{"compound": "Ba2Fe2Rh2BiAs3", "space_group": "C2", "method": "PBEsol+DMFT", "electronic specific heat coefficient [mJ/(mol K²)]": 21.42}
{"compound": "tetragonal Fe2Pt3Ag", "space_group": "P4/mmm", "method": "DFT-r2SCAN", "E_above_hull [meV atom⁻¹]": 18, "crystal binding energy relative to isolated atoms [eV atom⁻¹]": 5.12, "total DOS at the Fermi energy [per eV per atom]": 0.66, "bare Sommerfeld coefficient [mJ/(mol K²)]": 9.36, "D_calc [g/cm³]": 15.17, "formation enthalpy with spin-orbit coupling [eV atom⁻¹]": -0.233}
{"compound": "cubic SrCaZn2", "space_group": "Fm-3m", "method": "DFT-r2SCAN", "E_above_hull [meV atom⁻¹]": 57, "crystal binding energy relative to isolated atoms [eV atom⁻¹]": 1.89, "total DOS at the Fermi energy [per eV per atom]": 0.70, "bare Sommerfeld coefficient [mJ/(mol K²)]": 6.60, "D_calc [g/cm³]": 3.99}
{"compound": "pure PtBi", "method": "DFT-r2SCAN", "volume change on formation from the elements [%]": -11.74, "formation energy (E_form) [kJ/mol]": -53.60, "energy relative to competing phases [kJ/mol]": -13.62, "tensile modulus [GPa]": 88.800, "bulk modulus [GPa]": 118.7, "shear modulus [GPa]": 32.3}
{"compound": "hexagonal Ni4AlSi3", "space_group": "P-6m2", "method": "r2SCAN, harmonic, at constant volume", "constant-volume heat capacity at 298 K (r2SCAN, harmonic approximation) [J/(mol K)]": 175.2}
{"compound": "Ni9AlSi2", "space_group": "P4/mmm", "method": "DFT-r2SCAN", "E_above_hull [meV atom⁻¹]": 1, "crystal binding energy relative to isolated atoms [eV atom⁻¹]": 5.00, "total DOS at the Fermi energy [per eV per atom]": 0.62, "bare Sommerfeld coefficient [mJ/(mol K²)]": 17.4, "D_calc [g/cm³]": 8.00}
{"compound": "orthorhombic NiCoF4", "space_group": "Cmmm", "method": "r2SCAN+U", "vib. entropy (50 K) [J/(mol K)]": 7.2, "vib. entropy (100 K) [J/(mol K)]": 32.4, "vib. entropy (200 K) [J/(mol K)]": 88.8, "vib. entropy (298 K) [J/(mol K)]": 135.6, "vib. entropy (600 K) [J/(mol K)]": 231.0, "vib. entropy (1000 K) [J/(mol K)]": 305.4}
{"compound": "monoclinic Ba2CaGa2As4", "space_group": "C2/m", "method": "r2SCAN+rVV10", "isochoric heat capacity C_V at T = 50 K [J/(mol K)]": 90.0, "isochoric heat capacity C_V at T = 100 K [J/(mol K)]": 163.8, "isochoric heat capacity C_V at T = 200 K [J/(mol K)]": 205.2, "isochoric heat capacity C_V at T = 298 K [J/(mol K)]": 216.0, "isochoric heat capacity C_V at T = 600 K [J/(mol K)]": 222.3, "isochoric heat capacity C_V at T = 1000 K [J/(mol K)]": 224.1}
{"compound": "orthorhombic CdSiPAs", "space_group": "I212121", "method": "DFT-r2SCAN", "minimum optical phonon frequency ω_min at the Γ point (imaginary modes negative) [cm-1]": 58.89, "directionally averaged linear coefficient of thermal expansion (CTE) at 300 K [10⁻⁶/K]": 5.185, "overall Grueneisen parameter (T = 300 K)": 0.727, "C_p at 300 K [J/(mol K)]": 88.28, "entropy S at T = 298.15 K [J/(mol K)]": 118.84}
{"compound": "orthorhombic Hf2ZrTi3Sn3", "space_group": "Amm2", "method": "PBEsol+DMFT", "electronic specific heat coefficient [mJ/(mol K²)]": 13.572}
{"compound": "orthorhombic La2Rh2Ga", "space_group": "Cmce", "method": "DFT-r2SCAN", "E_above_hull [meV atom⁻¹]": 20, "crystal binding energy relative to isolated atoms [eV atom⁻¹]": 5.15, "total DOS at the Fermi energy [per eV per atom]": 0.84, "bare Sommerfeld coefficient [mJ/(mol K²)]": 9.90, "D_calc [g/cm³]": 8.34}
{"compound": "tetragonal BiCuOS", "space_group": "P4/nmm", "method": "DFT-r2SCAN", "isochoric heat capacity C_V at T = 50 K [J/(mol K)]": 34.8, "isochoric heat capacity C_V at T = 100 K [J/(mol K)]": 60.0, "isochoric heat capacity C_V at T = 200 K [J/(mol K)]": 82.8, "isochoric heat capacity C_V at T = 298 K [J/(mol K)]": 91.2, "isochoric heat capacity C_V at T = 600 K [J/(mol K)]": 97.2, "isochoric heat capacity C_V at T = 1000 K [J/(mol K)]": 98.8}
{"compound": "tetragonal Gd5Au2Te", "space_group": "I4/mcm", "method": "r2SCAN, harmonic, at constant volume", "constant-volume heat capacity at 298 K (r2SCAN, harmonic approximation) [J/(mol K)]": 196.8}
{"compound": "monoclinic Ca3YZr2N6", "space_group": "C2/m", "method": "DFT-r2SCAN", "E_above_hull [meV atom⁻¹]": 60, "crystal binding energy relative to isolated atoms [eV atom⁻¹]": 5.79, "total DOS at the Fermi energy [per eV per atom]": 0.52, "bare Sommerfeld coefficient [mJ/(mol K²)]": 14.5, "D_calc [g/cm³]": 4.76}
{"compound": "orthorhombic YScFe10", "space_group": "Pmmm", "method": "DFT-r2SCAN", "E_above_hull [meV atom⁻¹]": 59, "crystal binding energy relative to isolated atoms [eV atom⁻¹]": 4.56, "total DOS at the Fermi energy [per eV per atom]": 0.74, "bare Sommerfeld coefficient [mJ/(mol K²)]": 21.0, "D_calc [g/cm³]": 6.62}
{"compound": "Zr3Ge2", "space_group": "P4/mbm", "method": "DFT-r2SCAN", "E_above_hull [meV atom⁻¹]": 0.0, "crystal binding energy relative to isolated atoms [eV atom⁻¹]": 5.86, "total DOS at the Fermi energy [per eV per atom]": 0.76, "bare Sommerfeld coefficient [mJ/(mol K²)]": 9.00, "D_calc [g/cm³]": 7.14}
{"compound": "YFeIrSi2", "space_group": "I-4m2", "method": "DFT-r2SCAN", "E_above_hull [meV atom⁻¹]": 11, "crystal binding energy relative to isolated atoms [eV atom⁻¹]": 5.92, "total DOS at the Fermi energy [per eV per atom]": 0.47, "bare Sommerfeld coefficient [mJ/(mol K²)]": 5.50, "D_calc [g/cm³]": 8.27, "formation enthalpy with spin-orbit coupling [eV atom⁻¹]": -0.860}
{"compound": "Al0.59Ti0.29Zr0.12O1.705 glass", "method": "r2SCAN+rVV10", "remark": "a learned potential made the glass", "vibrational contribution to the entropy at 300 K [k_B per atom]": 1.78, "E_ZPE [meV atom⁻¹]": 83.3}
{"compound": "monoclinic CaLa2Ni4Al2", "space_group": "C2/m", "method": "DFT-r2SCAN", "E_above_hull [meV atom⁻¹]": 30, "crystal binding energy relative to isolated atoms [eV atom⁻¹]": 4.39, "total DOS at the Fermi energy [per eV per atom]": 0.58, "bare Sommerfeld coefficient [mJ/(mol K²)]": 12.33, "D_calc [g/cm³]": 5.72}
{"compound": "monoclinic Li3MgRh2O6", "space_group": "C2/m", "method": "DFT-r2SCAN", "E_above_hull [meV atom⁻¹]": 0.0, "crystal binding energy relative to isolated atoms [eV atom⁻¹]": 4.64, "total DOS at the Fermi energy [per eV per atom]": 0.36, "bare Sommerfeld coefficient [mJ/(mol K²)]": 10.2, "D_calc [g/cm³]": 5.25}
{"compound": "Mg4Zn3", "space_group": "I4/mmm", "method": "DFT-r2SCAN", "E_above_hull [meV atom⁻¹]": 82, "crystal binding energy relative to isolated atoms [eV atom⁻¹]": 1.63, "total DOS at the Fermi energy [per eV per atom]": 0.30, "bare Sommerfeld coefficient [mJ/(mol K²)]": 5.04, "D_calc [g/cm³]": 3.78}
{"compound": "monoclinic Bi2Hg3S2Cl8", "space_group": "C2/m", "method": "r2SCAN+rVV10", "vib. entropy (50 K) [J/(mol K)]": 122, "vib. entropy (100 K) [J/(mol K)]": 270, "vib. entropy (200 K) [J/(mol K)]": 482, "vib. entropy (298 K) [J/(mol K)]": 620, "vib. entropy (600 K) [J/(mol K)]": 874, "vib. entropy (1000 K) [J/(mol K)]": 1064}
{"compound": "monoclinic ScPt2Si2", "space_group": "C2/m", "method": "DFT-r2SCAN", "E_above_hull [meV atom⁻¹]": 58, "crystal binding energy relative to isolated atoms [eV atom⁻¹]": 5.94, "total DOS at the Fermi energy [per eV per atom]": 0.31, "bare Sommerfeld coefficient [mJ/(mol K²)]": 3.65, "D_calc [g/cm³]": 9.89, "formation enthalpy with spin-orbit coupling [eV atom⁻¹]": -0.979}
{"compound": "orthorhombic NpNiSn", "space_group": "Pnma", "method": "DFT-r2SCAN", "E_above_hull [meV atom⁻¹]": 0.0, "crystal binding energy relative to isolated atoms [eV atom⁻¹]": 4.58, "total DOS at the Fermi energy [per eV per atom]": 0.68, "bare Sommerfeld coefficient [mJ/(mol K²)]": 4.83, "D_calc [g/cm³]": 10.99, "formation enthalpy with spin-orbit coupling [eV atom⁻¹]": -0.444}